Calculated properties

r²SCAN run on TlThVTe5 (No. 51) finished: total spin moment = 0.00 μB per formula unit